Simulation summary

Pt2In3 (space group P-3m1, no. 164)
functional: r2SCAN
ωp (E ∥ a): 5.9 eV
c-axis plasma frequency: 4.2 eV

TaW3 (space group Immm)
functional: PBEsol+SOC
ωp (E ∥ a): 6.6 eV
Drude plasma frequency along b: 6.5 eV
c-axis plasma frequency: 6.1 eV